GaCd₂CuSe₄ (#121) | r2SCAN+rVV10 | elastic constant C11 76.4 GPa | elastic constant C12 52.3 GPa | elastic constant C13 54.3 GPa | elastic constant C33 82.9 GPa | elastic constant C44 27.1 GPa | elastic constant C66 30.7 GPa